Calculated properties

With mBEEF, we obtain for vanadium(II) oxide (VO) [P4/nmm] a unit cell volume (Z = 2) of 35.29 Å³.
Calculations on the Nb-W-Co compound NbWCo4 [F-43m] with GGA-PBEsol yield a unit cell volume of 285.7 Å³, a number of formula units Z of 4 and a volume per atom of 11.91 Å³.
Calculations on Ca2CdAs2 [Cmc21] with HSEsol yield a unit cell volume of 496.4 Å³ and a number of formula units Z of 4.
With r2SCAN+SOC, we obtain for elemental rhodium (Rh) [R-3m] a unit cell volume (hexagonal axes, 9 atoms) of 123.9 Å³.
With HSE, we obtain for Ti2Pd3Au4 [C2/m] a unit cell volume of 286.3 Å³ and a number of atoms in the cell of 18.
Calculations on the W-Au compound W3Au [Pm-3n] with AM05 yield a unit cell volume of 126.0 Å³ and a number of atoms in the cell of 8.
With r²SCAN, we obtain for PdK2Br3Cl [Amm2] a unit cell volume (Z = 2) of 456.9 Å³ and a volume per atom of 32.63 Å³.
With BEEF-vdW, we obtain for chalcopyrite silver thioaluminate a unit cell volume of 352.8 Å³, a number of formula units Z of 4 and a volume per atom of 22.05 Å³.